NaEuTi₂O₆ [Pmn2₁, #31], europium-151 Mössbauer spectra / r²SCAN / isomer shift (IS) at the Eu site relative to EuF₃: 0.5 mm/s
SrEuTl₂ [P4/mmm, #123], europium-151 Mössbauer spectra / r²SCAN / isomer shift (IS) at the Eu site relative to EuF₃: -8.6 mm/s / eQV_zz(Eu): 3.03 mm/s / Eu-site V_zz: 2.41 ×10²¹ V/m² / asymmetry parameter of the electric field gradient at Eu: 0.12
EuMgCdTl [F-43m, #216], europium-151 Mössbauer spectra / r²SCAN / isomer shift (IS) at the Eu site relative to EuF₃: -9.0 mm/s / eQV_zz(Eu): 0.32 mm/s / Eu-site V_zz: 0.25 ×10²¹ V/m² / asymmetry parameter of the electric field gradient at Eu: 0.00
double perovskite Eu₂MgIrO₆, europium-151 Mössbauer spectra / r²SCAN / isomer shift (IS) at the Eu site relative to EuF₃: -3.5 mm/s